| Formula | Symmetry | System | Theory | Result | measured |
|---|---|---|---|---|---|
| La7YO12 | Pm, monoclinic | - | HSE06 hybrid DFT | theoretical E_g^dir 4.106 eV | - |
| antifluorite dicalcium stannide (111) | - | 8.6 Å film | DFT (PBEsol) | theoretical E_g^dir 0.903 eV | bulk Ca2Sn (Pnma): band gap = 0.9 eV (298 K, from conductivity slope or optical absorption edge, not stated which) |
| K2CdSi | Cmcm, orthorhombic | - | r²SCAN0 | theoretical E_g^dir 1.561 eV | - |
| Li2SiSe2S | Cmc21, orthorhombic | - | r2SCAN meta-GGA | theoretical E_g^dir 2.954 eV | - |
| NaTlBa2Br6 | R3, rhombohedral | - | SOGGA11-X | theoretical E_g^dir 6.392 eV | - |
| LaAgSeS | P3m1, trigonal | - | HSEsol | theoretical E_g^dir 2.721 eV; harmonic average of the effective mass of holes over crystal directions 0.544 mₑ; Voigt–Reuss–Hill shear modulus 15.49 GPa; Young's modulus (Voigt–Reuss–Hill average) 42.68 GPa; c11 101.6 GPa; c12 40.16 GPa | - |
| MgZnAl4Se8 | R3m | - | r²SCAN50 | theoretical E_g^dir 4.260 eV | - |
| MgScIrSi | F-43m, cubic | - | HSE06 hybrid DFT | theoretical E_g^dir 1.657 eV | - |